formula, space group, system, functional, result
YMgNiCu, F-43m, -, r2SCAN meta-GGA, energy above hull 99 meV/atom; cohesive energy 3.77 eV/atom; states at Fermi level 0.65 per eV per atom; unenhanced Sommerfeld coefficient 6.12 mJ/(mol K²); density 5.62 g/cm³
Fe3Cd2B2, Cmmm, same cell size and shape as Fe3Al2B2, PBEsol+DMFT, electronic heat capacity coefficient γ 46.256 mJ/(mol K²)